Simulation summary

CsLuO₂ (space group P6₃/mmc) by DD-RSH-CAM -> theoretical band gap energy Eg from DD-RSH-CAM 5.34 eV